1. Y6TeO12 (R-3): r2SCAN minimum site-exchange energy of two unlike atoms 3.03 eV
2. hafnium platinum germanide HfPtGe (P6₃mc, No. 186), elements: metals: r2SCAN minimum site-exchange energy of two unlike atoms 2.85 eV